Computed values

r2SCAN run on Nd-Mg compound NdMg₁₂ (I4/mmm) finished: 5d-projected electron count per Nd site in the occupied bands = 3.0, DOS-weighted average of E − EF over occupied Nd 5d states = -1.16 eV